Calculated properties

Task: estimate the HSE06+SOC result for conduction electrons in In₂TeSe₄ in I4/m.
Answer: max. power factor/τ (Seebeck magnitude ≥ 100 μV/K, T = 600 K) 20 ×10¹⁰ W/(m K² s) and max. power factor/τ (Seebeck magnitude ≥ 100 μV/K, T = 900 K) 41 ×10¹⁰ W/(m K² s)

Q: What does r²SCAN give for Sc₃Te₂Se₂ in C2/m?
A: The incompressibility is 58 GPa.

Task: estimate the r²SCAN result for V₁₁MnCN₅H₂ in Cm (remark: the magnetic order is undecided).
Answer: magnetic moment 0.12 μ_B/atom

Q: What does r²SCAN give for LaSi on a Si (110) substrate, with In segregated at the interface?
A: The specific interface energy γi is 0.50 J m-2.

Q: What does r²SCAN+SOC give for CdP₂ in I4₁22 (remark: The undoped crystal's own electrons and holes change the coefficient by 10 μV/K or more up to 10¹⁸ per cm³ at 900 K, and the second set's often at heavier doping and lower temperature too. Those values hang on the gap, and on giving electrons and holes the same relaxation time. r2SCAN usually makes a gap too narrow. HSE06 gives these bands a gap of 1.36 eV)?
A: The ni at 600 K is 3e+15 cm⁻³ and the ni at 900 K is 1.4e+17 cm⁻³.

Task: estimate the PBEsol+SOC result for TaO in Pm3̄m.
Answer: plasma frequency 5.3 eV, root-mean-square Fermi velocity 0.65 ×10⁶ m/s, sum of the spin-up and spin-down DOS at the Fermi energy 0.31 per eV per atom, electron-phonon coupling parameter λep 0.48, transport electron-phonon coupling constant 0.51 and phonon energy at which the cumulative transport electron-phonon coupling reaches half its total 17 meV

Q: What does r²SCAN give for RbLu(SO₄)₂ in P2/c?
A: The elastic modulus c46 is -0.5 GPa.

Q: What does r²SCAN give for Ni₂₀Zn₃P₆ in Fm3̄m?
A: The real part of the relative permittivity at 633 nm is -4.1 and the imaginary part of the dielectric function at 633 nm is 16.

Task: estimate the HSE result for vanadium substituting for Zn in ordered Cd₀.₅Zn₀.₅Se in Cm (site at 0.49 0 0.48, multiplicity 2, Wyckoff letter a).
Answer: (+/0) CTL above the VBM 1.16 eV and (+/0) CTL below the CBM 0.69 eV

Task: estimate the r²SCAN+rVV10 result for LiBa₂Pd₄Bi₃ in P4̄m2.
Answer: ε2 at 0.5 eV excluding the intraband (Drude) term 46, ε2 at 0.75 eV excluding the intraband (Drude) term 31, ε2 at 1 eV excluding the intraband (Drude) term 23, ε2 at 1.25 eV excluding the intraband (Drude) term 17, ε2 at 1.5 eV excluding the intraband (Drude) term 14 and ε2 at 2 eV excluding the intraband (Drude) term 9.3

Task: estimate the r²SCAN result for FeIr₂Cu in R3̄m.
Answer: incompressibility 249 GPa

Q: What does r²SCAN+rVV10 give for LaMg₃As₃ in R3̄?
A: The hole effective mass in the ab plane is 1.1 m₀ and the c-axis hole mass mh,c is 0.21 m₀.

Q: What does strained cells' levels (r²SCAN, without spin-orbit coupling) give for Cd₂Zn₂TeSe₃ in C2?
A: The valence-band deformation potential is 2.0 eV.

Q: What does r²SCAN with HSE06 band edges give for Mn on Cu's site in Cu2GaAlSe2S2 in C2 (site 2a at 0 0 0)?
A: The unpaired electron count at charge +1 is 5 and the unpaired electron count at charge 0 is 4.

Task: estimate the HSE result for Be on Ga's site next to Be on Ga's site in β-Ga2O3 in C2/m (remark: shallow levels aren't counted).
Answer: q_min (most negative stable charge) -2 e

Q: What does vdW-DF give for AuTaF₆ in P4₂/mcm (remark: doubtful: it includes the strain energy of another functional's geometry)?
A: The enthalpy of formation is -2.77 eV/atom.

Q: What does HSE06+SOC give for conduction electrons in AlB2-type ZrB₂ in P6/mmm?
A: The Seebeck coefficient α for a doping density of 1e+18/cm³ at 600 K is -20 μV K⁻¹, the Seebeck coefficient α for a doping density of 1e+19/cm³ at 600 K is -20 μV K⁻¹, the Seebeck coefficient α for a doping density of 1e+20/cm³ at 600 K is -20 μV K⁻¹ and the Seebeck coefficient α for a doping density of 1e+21/cm³ at 600 K is -17 μV K⁻¹.

Q: What does r²SCAN+U and HSE06 give for Sr₂NbVO₆ in I4/m?
A: The clamped-ion dielectric permittivity ε(∞) is 4.89, the ionic dielectric constant ε_ion is 24.4, the RI is 2.21, the birefringence Δn is 0.013, the sub-bandgap reflectance is 0.142 and the αe is 16.8 Å³ per formula unit.

Q: What does r²SCAN give for Ag₃BiO₃ in I4₁?
A: The mean atoms-in-molecules (AIM) charge on Ag is 0.51 e, the mean atoms-in-molecules (AIM) charge on Bi is 1.83 e and the mean atoms-in-molecules (AIM) charge on O is -1.12 e.

Q: What does r²SCAN give for Hf₃Fe₂Ga₆ in Pmmn?
A: The computed band gap including spin-orbit coupling is 0.00 eV.

Q: What does r²SCAN give for LiVS₂ in P3̄m1?
A: The vanadium 3d density of states at the Fermi energy per eV per vanadium atom is 0.33 and the sulfur 3p density of states at the Fermi energy per eV per sulfur atom is 0.052.

Task: estimate the r²SCAN result for CrB-type SrGe.
Answer: electrical resistivity due to phonon scattering at room temperature in the direction of highest conductivity (r²SCAN plus any spin-orbit coupling correction) 22.13 uOhm cm

Q: What does r²SCAN give for Ir₂In₂Ga in Immm?
A: The shear modulus μ is 63.1 GPa, the E is 167 GPa, the Poisson's ratio ν is 0.32, the crystal density is 12.7 g/cm³, the bulk modulus B is 154 GPa and the A^U is 0.55.

Task: estimate the r²SCAN result for Ru₂Zn₆Ge in C2/m.
Answer: avg. Im ε_inter for λ from 800 to 2500 nm 32